Computed values

According to DFT-r2SCAN, hexagonal Tb3CuSnS7 (terbium copper tin sulfide) (P6_3) (at 600 K) has a lattice thermal conductivity along the a axis of 0.61 W/m-K, a b-axis lattice thermal conductivity of 0.61 W/m-K and a κ_ph ∥ c of 0.73 W/m-K.
According to DFT-HSE06, CsKTi2Br8 (P-1) has a largest sphere-integrated Ti moment magnitude of 0.83 Bohr magnetons.
According to rVV10, As2TeSeBr2 (Pm) has a formation energy of -0.4 eV atom⁻¹.
According to r2SCAN + spin-orbit coupling, La2Mn3RhP4 (P-4m2) has a magnetocrystalline anisotropy energy per unit volume of -0.91 MJ/m³, an E_MCA of -0.35 meV per magnetic atom and a spin magnetization of 0.24 T.
According to DFT-r2SCAN, orthorhombic GeRuS (Pmn2_1) (at 300 K) has a frequency at which the normalised accumulated lattice thermal conductivity reaches 50% of 75 cm-1 and a frequency at which the normalised accumulated lattice thermal conductivity reaches 90% of 122 cm-1.
At the r2SCAN+U level, orthorhombic Sr2FeGaO5 (strontium iron gallium oxide) (Cmc2_1) (at 300 K) shows a lattice thermal conductivity κ_L of 2.5 W/m-K, a phonon thermal conductivity of the isotopically pure crystal of 2.5 W/m-K, a polycrystalline lattice thermal conductivity (100 nm grain size) of 2.0 W/m-K, a thermal diffusivity due to phonons of 0.97 mm²/s, a C_V/V of 2.57 MJ/(m³ K) and a heat-capacity-weighted phonon–phonon linewidth in per cent of frequency of 4.6.
At the r2SCAN shifted to the HSE06 gap level, orthorhombic VCu3Te2S2 (Cmm2) shows a RI (long-wavelength limit) of 3.04, a high-frequency dielectric constant of 9.27, a n(589 nm) of 4.49, a long-wavelength birefringence of 0.281, a birefringence at a wavelength of 589 nm of 0.642 and a direct absorption edge (α = 1 μm⁻¹) of 1.79 eV.
According to r2SCAN+D3(BJ)+SOC, tetragonal Ba-Pt-Cu-Sn compound Ba2Pt3CuSn4 (P-4m2) has a formation energy of -0.7 eV atom⁻¹.
At the DFT-r2SCAN level, hexagonal Ca2Pd6As3 (calcium palladium arsenide) (P-62m) shows an average interband ε₂ between 800 and 2500 nm of 31.
According to r2SCAN+U, Sc2CrVO6 (R3) has a formation energy of -3.2 eV atom⁻¹.
At the DFT-r2SCAN level, tetragonal Y-Au-Zn compound YAu4Zn2 (I4/mmm) shows an Y-4d N(E_F) per eV per Y atom of 0.89, an Au-5d N(E_F) per eV per Au atom of 0.066 and a Zn-3d N(E_F) per eV per Zn atom of 0.006.
At the DFT-r2SCAN level, tetragonal La2Ni3RhSi4 (lanthanum nickel rhodium silicide) (P-4m2) shows a stiffness matrix element C11 of 234 GPa, a stiffness matrix element C12 of 69.1 GPa, a stiffness matrix element C13 of 102 GPa, a stiffness matrix element C33 of 185 GPa, a stiffness matrix element C44 of 97.0 GPa and a stiffness matrix element C66 of 47.9 GPa.